BaSi2As2 [P42mc], at 300 K
functional: r²SCAN+rVV10
κ$_{lat}$ (a axis): 2.7 W/m-K
LTC along the b-axis: 2.7 W/m-K
phonon thermal conductivity parallel to c: 2.6 W/m-K

orthorhombic Ba$_{2}$FeS$_{3}$ [Pnma], 300 K
functional: r²SCAN+rVV10
lattice thermal conductivity: 2.6 W/m-K
lattice contribution to thermal conductivity in the isotopically pure limit: 2.6 W/m-K
phonon thermal conductivity for a grain size of 100 nm: 1.8 W/m-K
lattice thermal diffusivity: 1.8 mm²/s
isochoric heat capacity Cv: 1.48 MJ/(m³ K)
heat-capacity-weighted anharmonic linewidth (% of frequency): 1.7

monoclinic Sc$_{4}$Te$_{5}$S [C2/m], 600 K
functional: r²SCAN+rVV10
remark: metallic, and in good metals electrons carry most of the heat; the lattice part leaves out scattering by electrons, so may be too high
κ$_{lat}$ (a axis): 1.1 W/m-K
LTC along the b-axis: 1.8 W/m-K
phonon thermal conductivity parallel to c: 0.85 W/m-K

trigonal CaMnTeO$_{6}$ [P312], 600 K
functional: r²SCAN+U
lattice thermal conductivity: 6.2 W/m-K
lattice contribution to thermal conductivity in the isotopically pure limit: 6.3 W/m-K
phonon thermal conductivity for a grain size of 100 nm: 4.8 W/m-K
lattice thermal diffusivity: 2.0 mm²/s
isochoric heat capacity Cv: 3.04 MJ/(m³ K)
heat-capacity-weighted anharmonic linewidth (% of frequency): 1.8

CdO [I4/mcm], at 300 K
functional: DFT-r2SCAN
κ$_{lat}$ (a axis): 6.7 W/m-K
LTC along the b-axis: 6.7 W/m-K
phonon thermal conductivity parallel to c: 11 W/m-K

hexagonal BaTcO$_{3}$, 300 K
functional: DFT-r2SCAN
κ$_{lat}$ (a axis): 5.6 W/m-K
LTC along the b-axis: 5.6 W/m-K
phonon thermal conductivity parallel to c: 5.0 W/m-K

trigonal RbKHg$_{2}$As$_{2}$ [P-3m1], 300 K
functional: r²SCAN+rVV10
remark: metallic, and in good metals electrons carry most of the heat; the lattice part leaves out scattering by electrons, so may be too high
κ$_{lat}$ (a axis): 1.7 W/m-K
LTC along the b-axis: 1.7 W/m-K
phonon thermal conductivity parallel to c: 0.59 W/m-K

Cu4PtO5 [P2/m], at 600 K
functional: DFT-r2SCAN
κ$_{lat}$ (a axis): 14 W/m-K
LTC along the b-axis: 12 W/m-K
phonon thermal conductivity parallel to c: 14 W/m-K

orthorhombic thulium orthoferrite [Pnma], 600 K
functional: r²SCAN+U
lattice thermal conductivity: 2.6 W/m-K
lattice contribution to thermal conductivity in the isotopically pure limit: 2.6 W/m-K
phonon thermal conductivity for a grain size of 100 nm: 2.2 W/m-K
lattice thermal diffusivity: 0.73 mm²/s
isochoric heat capacity Cv: 3.54 MJ/(m³ K)
heat-capacity-weighted anharmonic linewidth (% of frequency): 5.9

Ba5TeSe4 [Immm], at 600 K
functional: r²SCAN+rVV10
κ$_{lat}$ (a axis): 2.5 W/m-K
LTC along the b-axis: 2.5 W/m-K
phonon thermal conductivity parallel to c: 2.0 W/m-K

RbC4O2N2H3S [C2/m], at 300 K
functional: DFT-r2SCAN
κ$_{lat}$ (a axis): 0.54 W/m-K

orthorhombic Cs$_{3}$AuSi$_{4}$ [Pmmn], 300 K
functional: DFT-r2SCAN
lattice thermal conductivity: 0.54 W/m-K
lattice contribution to thermal conductivity in the isotopically pure limit: 0.54 W/m-K
phonon thermal conductivity for a grain size of 100 nm: 0.43 W/m-K
lattice thermal diffusivity: 0.49 mm²/s
isochoric heat capacity Cv: 1.09 MJ/(m³ K)
heat-capacity-weighted anharmonic linewidth (% of frequency): 4.6

trigonal Bi$_{4}$VTe$_{7}$ [P-3m1], 300 K
functional: r²SCAN+rVV10
κ$_{lat}$ (a axis): 2.0 W/m-K
LTC along the b-axis: 2.0 W/m-K
phonon thermal conductivity parallel to c: 0.49 W/m-K

tetragonal La$_{2}$MoO$_{6}$ [I4$_{1}$/acd], 600 K
functional: DFT-r2SCAN
lattice thermal conductivity: 1.9 W/m-K
lattice contribution to thermal conductivity in the isotopically pure limit: 1.9 W/m-K
phonon thermal conductivity for a grain size of 100 nm: 1.8 W/m-K
lattice thermal diffusivity: 0.74 mm²/s
isochoric heat capacity Cv: 2.57 MJ/(m³ K)
heat-capacity-weighted anharmonic linewidth (% of frequency): 6.4

monoclinic LaTi(PO$_{4}$)$_{2}$ [C2], 300 K
functional: r²SCAN+U
lattice thermal conductivity: 2.9 W/m-K
lattice contribution to thermal conductivity in the isotopically pure limit: 2.9 W/m-K
phonon thermal conductivity for a grain size of 100 nm: 2.3 W/m-K
lattice thermal diffusivity: 1.3 mm²/s
isochoric heat capacity Cv: 2.13 MJ/(m³ K)
heat-capacity-weighted anharmonic linewidth (% of frequency): 2.6

BaSr3Si2 [Pmc21], at 300 K
functional: DFT-r2SCAN
κ$_{lat}$ (a axis): 1.1 W/m-K
LTC along the b-axis: 1.1 W/m-K
phonon thermal conductivity parallel to c: 1.0 W/m-K

monoclinic SrTiGeO$_{5}$ [P2$_{1}$/c], 600 K
functional: DFT-r2SCAN
lattice thermal conductivity: 2.4 W/m-K
lattice contribution to thermal conductivity in the isotopically pure limit: 2.4 W/m-K
phonon thermal conductivity for a grain size of 100 nm: 2.2 W/m-K
lattice thermal diffusivity: 0.81 mm²/s
isochoric heat capacity Cv: 2.98 MJ/(m³ K)
heat-capacity-weighted anharmonic linewidth (% of frequency): 5.7

alpha-V2O5 [Pmmn], at 300 K
functional: r²SCAN+rVV10
lattice thermal conductivity: 7.0 W/m-K
lattice contribution to thermal conductivity in the isotopically pure limit: 7.0 W/m-K
phonon thermal conductivity for a grain size of 100 nm: 5.2 W/m-K
lattice thermal diffusivity: 2.9 mm²/s
isochoric heat capacity Cv: 2.39 MJ/(m³ K)
heat-capacity-weighted anharmonic linewidth (% of frequency): 2.4
experiment: thermal conductivity 4.4 W/(m K) (298 K)

M-fergusonite terbium niobate, 300 K
functional: DFT-r2SCAN
lattice thermal conductivity: 4.9 W/m-K
lattice contribution to thermal conductivity in the isotopically pure limit: 4.9 W/m-K
phonon thermal conductivity for a grain size of 100 nm: 3.6 W/m-K
lattice thermal diffusivity: 1.9 mm²/s
isochoric heat capacity Cv: 2.54 MJ/(m³ K)
heat-capacity-weighted anharmonic linewidth (% of frequency): 2.4

monoclinic manganese(II) metaphosphate [C2/c], 300 K
functional: r²SCAN+U
κ$_{lat}$ (a axis): 0.90 W/m-K

CaIr(BO3)2 [R-3], at 300 K
functional: DFT-r2SCAN
κ$_{lat}$ (a axis): 15 W/m-K
LTC along the b-axis: 15 W/m-K
phonon thermal conductivity parallel to c: 6.4 W/m-K

LiSrP [P63/mmc], at 600 K
functional: DFT-r2SCAN
κ$_{lat}$ (a axis): 1.8 W/m-K
LTC along the b-axis: 1.8 W/m-K
phonon thermal conductivity parallel to c: 1.7 W/m-K

monoclinic Gd$_{2}$MoO$_{6}$, 300 K
functional: DFT-r2SCAN
lattice thermal conductivity: 2.6 W/m-K
lattice contribution to thermal conductivity in the isotopically pure limit: 2.7 W/m-K
phonon thermal conductivity for a grain size of 100 nm: 2.1 W/m-K
lattice thermal diffusivity: 1.1 mm²/s
isochoric heat capacity Cv: 2.43 MJ/(m³ K)
heat-capacity-weighted anharmonic linewidth (% of frequency): 2.5

triclinic Y$_{6}$PdBr$_{10}$ [P-1], 300 K
functional: r²SCAN+rVV10
κ$_{lat}$ (a axis): 1.1 W/m-K
LTC along the b-axis: 0.91 W/m-K
phonon thermal conductivity parallel to c: 0.83 W/m-K

rhombohedral CdMn$_{3}$Br$_{8}$ [R-3m], 300 K
functional: r²SCAN+U+rVV10
lattice thermal conductivity: 1.9 W/m-K
lattice contribution to thermal conductivity in the isotopically pure limit: 1.9 W/m-K
phonon thermal conductivity for a grain size of 100 nm: 1.5 W/m-K
lattice thermal diffusivity: 1.3 mm²/s
isochoric heat capacity Cv: 1.46 MJ/(m³ K)
heat-capacity-weighted anharmonic linewidth (% of frequency): 3.9

Ge2SbSe3 [P21/m], at 600 K
functional: r²SCAN+rVV10
remark: metallic, and in good metals electrons carry most of the heat; the lattice part leaves out scattering by electrons, so may be too high
lattice thermal conductivity: 0.85 W/m-K
lattice contribution to thermal conductivity in the isotopically pure limit: 0.86 W/m-K
phonon thermal conductivity for a grain size of 100 nm: 0.75 W/m-K
lattice thermal diffusivity: 0.54 mm²/s
isochoric heat capacity Cv: 1.58 MJ/(m³ K)
heat-capacity-weighted anharmonic linewidth (% of frequency): 6.9

hexagonal calcium hexaaluminate [P6$_{3}$mc], 600 K
functional: DFT-r2SCAN
κ$_{lat}$ (a axis): 3.0 W/m-K
LTC along the b-axis: 3.0 W/m-K
phonon thermal conductivity parallel to c: 2.1 W/m-K

trigonal WMo$_{3}$Se$_{4}$S$_{4}$ [P3m1], 600 K
functional: r²SCAN+rVV10
κ$_{lat}$ (a axis): 34 W/m-K
LTC along the b-axis: 34 W/m-K
phonon thermal conductivity parallel to c: 0.51 W/m-K

triclinic Ca$_{3}$Cr$_{3}$N$_{5}$ [P-1], 300 K
functional: DFT-r2SCAN
lattice thermal conductivity: 3.0 W/m-K
lattice contribution to thermal conductivity in the isotopically pure limit: 3.1 W/m-K
phonon thermal conductivity for a grain size of 100 nm: 2.3 W/m-K
lattice thermal diffusivity: 1.2 mm²/s
isochoric heat capacity Cv: 2.49 MJ/(m³ K)
heat-capacity-weighted anharmonic linewidth (% of frequency): 2.9

orthorhombic MgAlCrO$_{4}$ [Imma], 300 K
functional: r²SCAN+U
lattice thermal conductivity: 42 W/m-K
lattice contribution to thermal conductivity in the isotopically pure limit: 42 W/m-K
phonon thermal conductivity for a grain size of 100 nm: 18 W/m-K
lattice thermal diffusivity: 15 mm²/s
isochoric heat capacity Cv: 2.86 MJ/(m³ K)
heat-capacity-weighted anharmonic linewidth (% of frequency): 0.56

rhombohedral sodium zirconium arsenate [R-3c], 300 K
functional: DFT-r2SCAN
κ$_{lat}$ (a axis): 1.7 W/m-K
LTC along the b-axis: 1.7 W/m-K

orthorhombic lutetium manganite [Pnma], 600 K
functional: r²SCAN+U
lattice thermal conductivity: 2.5 W/m-K
lattice contribution to thermal conductivity in the isotopically pure limit: 2.5 W/m-K
phonon thermal conductivity for a grain size of 100 nm: 2.2 W/m-K
lattice thermal diffusivity: 0.71 mm²/s
isochoric heat capacity Cv: 3.52 MJ/(m³ K)
heat-capacity-weighted anharmonic linewidth (% of frequency): 4.9